Computed values

## Mn(O2)F4 (P-1)
r2SCAN+rVV10 results
magnetic moment at the Mn site: 2.59 μB
magnetic moment at the O site: 0.48 μB

## Nb3V(PO4)6 (P1)
r2SCAN+U results
magnetic moment at the V site: 1.54 μB

## CsEuTaS$_4$ (P2$_1$/m)
r2SCAN+rVV10 results
magnetic moment at the Eu site: 6.79 μB
magnetic moment at the Ta site: 0.04 μB

## Sc$_2$Ni$_2$Rh$_4$C (I4/mmm)
r²SCAN results
magnetic moment at the Sc site: -0.05 μB
magnetic moment at the Ni site: 0.41 μB
magnetic moment at the Rh site: 0.17 μB

## Co$_2$Rh$_3$Pt$_4$ (C2/m)
r²SCAN results
magnetic moment at the Co site: 2.29 μB

## FeAmTeO6 (P-31c)
r2SCAN+U results
magnetic moment at the Fe site: -4.00 μB
magnetic moment at the Am site: 5.44 μB
magnetic moment at the O site: -0.11 μB

## VNiRhGa (I$\bar{4}$m2)
r²SCAN results
magnetic moment at the V site: 0.68 μB
magnetic moment at the Ni site: 0.30 μB

## Pd2Pt2Cu (Immm)
r²SCAN results
magnetic moment at the Pd site: 0.24 μB
magnetic moment at the Pt site: 0.18 μB
magnetic moment at the Cu site: 0.05 μB

## CuMnO$_3$F (C2/m)
r2SCAN+U results
magnetic moment at the Cu site: 0.13 μB
magnetic moment at the Mn site: 2.59 μB

## BaEuMgTe3 (Cmcm)
r2SCAN+rVV10 results
magnetic moment at the Eu site: 6.89 μB

## NaPb$_2$PuBr$_8$ (P$\bar{1}$)
r2SCAN+U results
magnetic moment at the Pu site: 4.82 μB

## Na$_3$CrV$_2$Te$_6$ (C2/m)
r2SCAN+rVV10 results
magnetic moment at the Cr site: 3.21 μB
magnetic moment at the V site: 2.18 μB